* monolayer YOI stacked on monolayer MgPSe3: r2SCAN+rVV10 binding energy 11.0 meV/Å², spacing 3.82 Å, interface dipole -0.0214 eV